## AgBF$_{4}$ [Pnma, No. 62], electrons
HSE06+SOC results
Seebeck coefficient at 900 K (doping 1e+18 per cm³): -575 μV/K
Seebeck coefficient at 900 K (doping 1e+19 per cm³): -378 μV/K
Seebeck coefficient at 900 K (doping 1e+20 per cm³): -190 μV/K

## MgTa2O6 [P42/mnm], electrons
r2SCAN+SOC results
Seebeck coefficient at 900 K (doping 1e+18 per cm³): -765 μV/K
Seebeck coefficient at 900 K (doping 1e+19 per cm³): -566 μV/K
Seebeck coefficient at 900 K (doping 1e+20 per cm³): -368 μV/K
Seebeck coefficient at 900 K (doping 1e+21 per cm³): -168 μV/K

## strontium palladium titanium oxide (Sr$_{4}$PdTi$_{3}$O$_{12}$) [P$\bar{1}$, No. 2], holes
r2SCAN+SOC results
remark: The undoped crystal's own electrons and holes change the coefficient by 10 μV/K or more up to 10¹⁹ per cm³ at 900 K, and the second set's often at heavier doping and lower temperature too. Those values hang on the gap, and on giving electrons and holes the same relaxation time. r2SCAN usually makes a gap too narrow
Seebeck coefficient at 900 K (doping 1e+18 per cm³): 135 μV/K
Seebeck coefficient at 900 K (doping 1e+19 per cm³): 638 μV/K
Seebeck coefficient at 900 K (doping 1e+20 per cm³): 454 μV/K
Seebeck coefficient at 900 K (doping 1e+21 per cm³): 257 μV/K

## Cl6Na3Rh [P-31c, No. 163], electrons
r2SCAN+SOC results
remark: The electrons are so heavy that they may hop rather than move in bands, which the calculation assumes
Seebeck coefficient at 900 K (doping 1e+18 per cm³): -793 μV/K
Seebeck coefficient at 900 K (doping 1e+19 per cm³): -594 μV/K
Seebeck coefficient at 900 K (doping 1e+20 per cm³): -396 μV/K
Seebeck coefficient at 900 K (doping 1e+21 per cm³): -196 μV/K

## NaTbO2 [I41/amd], electrons
r2SCAN+SOC results
Seebeck coefficient at 900 K (doping 1e+18 per cm³): -603 μV/K
Seebeck coefficient at 900 K (doping 1e+19 per cm³): -407 μV/K
Seebeck coefficient at 900 K (doping 1e+20 per cm³): -222 μV/K
Seebeck coefficient at 900 K (doping 1e+21 per cm³): -85 μV/K

## CaP3 [P-1], electrons
HSE06+SOC results
Seebeck coefficient at 900 K (doping 1e+18 per cm³): -102 μV/K
Seebeck coefficient at 900 K (doping 1e+19 per cm³): -204 μV/K
Seebeck coefficient at 900 K (doping 1e+20 per cm³): -104 μV/K

## MgCd$_{2}$Se$_{2}$S [Cmc2$_{1}$, No. 36], electrons
HSE06+SOC results
Seebeck coefficient at 900 K (doping 1e+18 per cm³): -419 μV/K
Seebeck coefficient at 900 K (doping 1e+19 per cm³): -228 μV/K
Seebeck coefficient at 900 K (doping 1e+20 per cm³): -81 μV/K

## tin selenide (SnSe$_{2}$) [Fd$\bar{3}$m, No. 227], electrons
r2SCAN+SOC results
remark: The undoped crystal's own electrons and holes change the coefficient by 10 μV/K or more up to 10¹⁸ per cm³ at 600 K and up to 10¹⁹ at 900 K, and the second set's often at heavier doping and lower temperature too. Those values hang on the gap, and on giving electrons and holes the same relaxation time. r2SCAN usually makes a gap too narrow. HSE06 gives these bands a gap of 0.92 eV
Seebeck coefficient at 900 K (doping 1e+18 per cm³): -183 μV/K
Seebeck coefficient at 900 K (doping 1e+19 per cm³): -261 μV/K
Seebeck coefficient at 900 K (doping 1e+20 per cm³): -214 μV/K
Seebeck coefficient at 900 K (doping 1e+21 per cm³): -70 μV/K